r2SCAN meta-GGA predicts that W substituting for Ag in Ag2CdGeS4 in Pmn21 (1 in 8) has a cell length a of 7.825 Å, a b-axis length of 7.169 Å, a cell length c of 6.671 Å, an average distance from the impurity site to the 4 nearest atoms of 2.275 Å and a change in cell volume per atom of 1.627 %.
r2SCAN meta-GGA gives tetragonal Ag1 Nb3 Pd1 in I4mm an interband ε_2 at 3 eV of 21 and an interband ε_2 at 5 eV of 11.
r2SCAN+SOC predicts that orthorhombic Os1 Si1 Zr1 in Pnma (remark: The undoped crystal's own electrons and holes change the coefficient by 10 μV/K or more up to 10²⁰ per cm³ at 300 K, up to 10²¹ at 600 K and up to 10²¹ at 900 K, and the second set's often at heavier doping and lower temperature too. Those values, of which some even have their sign reversed, hang on the overlap, and on giving electrons and holes the same relaxation time. HSE06 gives these bands a gap of 0.02 eV) has a thermopower S (undoped, a direction, 300 K) of -48 uV/K, a thermopower S (undoped, a direction, 600 K) of -80 uV/K, a thermopower S (undoped, a direction, 900 K) of -100 uV/K, a thermoelectric power of the undoped crystal parallel to the b axis at 300 K of 4 uV/K, a thermoelectric power of the undoped crystal parallel to the b axis at 600 K of 36 uV/K and a thermoelectric power of the undoped crystal parallel to the b axis at 900 K of 47 uV/K.
r2SCAN meta-GGA predicts that rhombohedral F6 Ni1 Zn1 in R3̄ has a magnetization M of 0.00 μ_B/atom.
r2SCAN+U+rVV10 predicts that orthorhombic Br6 Co1 Tl3 in Cmc2₁ has a resistivity–mean free path product along the worst axis of 133 ×10⁻¹⁶ Ω m² and a current spin polarization of 38 %.
r2SCAN meta-GGA gives GeP2 in Pa-3 an ε_1 at 633 nm of 10 and an optical dielectric constant (imaginary part, 633 nm) of 23.
r2SCAN meta-GGA predicts that orthorhombic B3 Ta1 Ti1 in Cmcm has a g(E_F) of 0.15 per eV per atom.
HISS predicts that trigonal ordered LiTaSe₀.₅S₁.₅ in P3m1 (-1.5% uniaxial strain along [1-100]) has a calculated minimum direct energy gap of 1.901 eV.
r2SCAN meta-GGA predicts that tetragonal Pd1 Rh2 Zr1 in P4/mmm has a room-temperature resistivity of 15.0 micro-ohm cm.
r2SCAN+rVV10 predicts that cubic Cs4 Si1 Te4 in P4̄3n has an E_above_hull of 0.0 meV per atom, a cohesive energy of 3.04 eV/atom, a volumetric mass density of 4.16 g/cm3 and an E_form (SOC) of -1.045 eV/atom.
r2SCAN with HSE06 band edges predicts that N_{O} in monoclinic Ge1 O6 Te2 in P2₁/c (site 4e at 0.29 0.15 0.99) has a ZPL energy for electron capture by the 0 charge state of 3.27 eV, a Franck–Condon shift for electron capture at charge 0 of 1.16 eV, a ⟨ħω⟩ (e⁻ capture, initial q = 0) of 49 meV, a Huang–Rhys factor (lower bound) for electron capture in the 0 charge state of 23.5, a classical nonradiative multiphonon (NMP) barrier for electron capture in charge state 0 of 0.95 eV and an E_em (radiative e⁻ capture, initial charge 0) of 2.10 eV.
r2SCAN+rVV10 gives Au2GeS3 in Cmc21 an electron effective mass along b of 0.32 m₀, an electron effective mass m_e* along the a direction of 0.38 m₀ and an electron effective mass along c of 1.1 m₀.